Simulation summary

formula & space group & functional & result \\
\hline
GeSi$_{3}$ & I$\bar{4}$2d, #122 & DFT (r2SCAN) & calculated Kane energy at the minimum direct band gap 0.00 eV \\
Mo$_{5}$VCu$_{6}$AgO$_{24}$ & P1, #1 & r²SCAN+U & calculated Kane energy at the minimum direct band gap 0.03 eV; calculated energy of the absorption threshold above the fundamental gap 0.02 eV; birefringence value (Δn) at λ = 589 nm 0.174; index of refraction n for 589 nm light 2.42 \\